DFT results

[DD-RSH-CAM] TeO3 (tellurium(VI) oxide) (space group R-3c, no. 167), F atom occupying an O lattice site (remark: further charges may be stable): charge-state transition level (+1/0) referenced to the VBM = 4.02 eV, donor ionization energy (+1/0) = 0.04 eV
[r²SCAN] Zr6Zn5Ga (space group Immm, no. 71), (001) surface, terminated by Zr2Zn2 over Zr2ZnGa: outward shift δz of outer Zr atoms with respect to mid-slab = -0.02 Å
[r²SCAN] CoPd12Au3 (space group P4/mmm, no. 123): magnitude of m_s(Co) with SOC = 2.33 μ_B, net spin moment with SOC = 4.50 μB per formula unit
[r²SCAN] RhPd5 (space group P4/mmm, no. 123): shortest Rh–Pd bond length = 2.73 Å, shortest Pd–Pd distance = 2.74 Å
[r2SCAN+rVV10] TiN(001) on SrO(001) (rock salt structure) (remark: this method failed a lab check: a work of adhesion's change between two substrates): work of separation = 0.760 J/m2, work of adhesion W_ad (at most 2γ_metal) = 0.756 J/m2, wetting angle = 125 deg
[r2SCAN+SOC] half-Heusler TiPtSn (space group F-43m), holes (remark: The undoped crystal's own electrons and holes change the coefficient by 10 μV/K or more up to 10¹⁸ per cm³ at 600 K and up to 10¹⁹ at 900 K, and the second set's often at heavier doping and lower temperature too. Those values hang on the gap, and on giving electrons and holes the same relaxation time): thermoelectric power (TEP) at 900 K with doping of 1e+18 per cubic centimetre = 139 μV K⁻¹, thermoelectric power (TEP) at 900 K with doping of 1e+19 per cubic centimetre = 479 μV K⁻¹, thermoelectric power (TEP) at 900 K with doping of 1e+20 per cubic centimetre = 364 μV K⁻¹, thermoelectric power (TEP) at 900 K with doping of 1e+21 per cubic centimetre = 183 μV K⁻¹
[r2SCAN+U] Fe3(BO3)2 (space group Pnnm, no. 58): bulk modulus B = 144 GPa
[r²SCAN] Y6FePd2 (space group P21/c, no. 14): shortest Y–Fe bond length = 2.63 Å, shortest Y–Pd bond length = 2.86 Å
[r²SCAN] LaY2BiTa2O12 (space group C2/c, no. 15): rigidity modulus = 57 GPa, modulus of elasticity = 150 GPa
[r²SCAN] PdCuAs6 (space group C2/m, no. 12): D(E_F) = 0.45 per eV per atom
[PBEsol+DMFT] Fe3RuPt4 (space group I4/mmm) (remark: not the ground state): max. long-lived d moment (PM state) = 2.691 μ_B, largest instantaneous d-shell magnetic moment = 2.873 μ_B
[r2SCAN+SOC] Se2S (space group P21, no. 4), electrons: thermoelectric power (TEP) at 300 K with doping of 1e+18 per cubic centimetre = -580 μV K⁻¹, thermoelectric power (TEP) at 300 K with doping of 1e+19 per cubic centimetre = -385 μV K⁻¹, thermoelectric power (TEP) at 300 K with doping of 1e+20 per cubic centimetre = -214 μV K⁻¹, thermoelectric power (TEP) at 300 K with doping of 1e+21 per cubic centimetre = -85 μV K⁻¹